Computed values

1. BiTa3O9 (P21/m), electrons: r²SCAN + spin-orbit coupling max. power factor/τ (T = 300 K) 8.2 ×10¹⁰ W/(m K² s), max. power factor/τ (T = 600 K) 11 ×10¹⁰ W/(m K² s), max. power factor/τ (T = 900 K) 13 ×10¹⁰ W/(m K² s)
2. Cu2ZnSnSeS3 (P1), valence-band holes: r²SCAN + spin-orbit coupling (remark: The undoped crystal's own electrons and holes change the coefficient by 10 μV/K or more up to 10¹⁹ per cm³ at 600 K and up to 10¹⁹ at 900 K, and the second set's often at heavier doping and lower temperature too. Those values, of which some even have their sign reversed, hang on the gap, and on giving electrons and holes the same relaxation time. r2SCAN usually makes a gap too narrow. HSE06 gives these bands a gap of 1.16 eV) max. power factor/τ (T = 300 K) 16 ×10¹⁰ W/(m K² s), max. power factor/τ (T = 600 K) 44 ×10¹⁰ W/(m K² s), max. power factor/τ (T = 900 K) 68 ×10¹⁰ W/(m K² s)
3. TlCu3Se2 (C2/m), CB electrons: HSE06 + spin-orbit coupling max. power factor/τ (T = 300 K) 10 ×10¹⁰ W/(m K² s), max. power factor/τ (T = 600 K) 31 ×10¹⁰ W/(m K² s), max. power factor/τ (T = 900 K) 51 ×10¹⁰ W/(m K² s)
4. LaTiSbO6 (P312), CB electrons: r²SCAN + spin-orbit coupling max. power factor/τ (T = 300 K) 5.0 ×10¹⁰ W/(m K² s), max. power factor/τ (T = 600 K) 12 ×10¹⁰ W/(m K² s), max. power factor/τ (T = 900 K) 15 ×10¹⁰ W/(m K² s)